DFT results

1. PbHfSe$_3$ [P$\bar{1}$]: PET-MAD-S 1.6 (machine-learned potential) volume of the conventional unit cell (Z = 2) 286.9 Å³, volume per atom 28.69 Å³
2. Hf2TiZr3N4 [Cm]: GGA-PBEsol unit-cell volume (20 atoms) 270.0 Å³, volume per atom 13.50 Å³
3. Y$_2$OS$_2$ [Pnma]: r²SCAN unit-cell volume (20 atoms) 399.2 Å³
4. ZrNbSiN [R3m]: DFT-LDA volume of the unit cell (hexagonal axes) 170.2 Å³, number of atoms in the cell 12, volume per atom 14.18 Å³
5. Y$_3$Co$_2$Ga$_9$ [Immm]: r²SCAN unit cell volume (28 atoms) 479.9 Å³, volume per atom 17.14 Å³
6. Ne (neon) [Fm$\bar{3}$m]: HSE06+D3 (remark: doubtful: two programs disagree under rVV10) unit-cell volume (4 atoms) 72.15 Å³
7. FrCl$_4$ [P1]: r2SCAN+rVV10 conventional cell volume (Z = 2) 340.0 Å³, volume per atom 34.00 Å³
8. Na$_2$KAlF$_6$ [Fm$\bar{3}$m]: GGA-PBEsol unit cell volume (40 atoms) 604.0 Å³
9. Ca3PdN [Pm-3m]: r²SCAN unit cell volume (Z = 1) 108.9 Å³
10. RbKGa$_2$H$_2$ [Cm]: SevenNet-l3i5+D3(BJ) (machine-learned potential) unit cell volume 266.3 Å³, number of formula units Z 2
11. MnO(OH) (manganese oxyhydroxide) [Cc]: r2SCAN+U volume of the unit cell (16 atoms) 148.8 Å³
12. NH$_4$B$_3$O$_5$ [C2/c]: r²SCAN unit-cell volume 775.8 Å³, number of atoms in the cell 104
13. Fe$_2$PtPdNi$_2$ [P4/mmm]: EAM (force field) (remark: doubtful: it relaxed to a cell whose proportions differ from the given one's by over 8%) cell volume V (6 atoms) 73.16 Å³
14. YMgAgIn [F$\bar{4}$3m]: r²SCAN unit cell volume 359.4 Å³, number of atoms in the cell 16
15. Ba3FeVO7 [I4mm]: PBE+U cell volume 352.1 Å³, number of atoms in the cell 24, volume per atom 14.67 Å³
16. Ca2Ta2O7 [Fd-3m]: LAK unit cell volume 1156 Å³, number of formula units Z 8